When Ga2AlWHf2 (space group C2/m) is calculated with hybrid DFT (HSE06), the unit cell volume is 206.7 Å³ and the number of formula units Z is 2.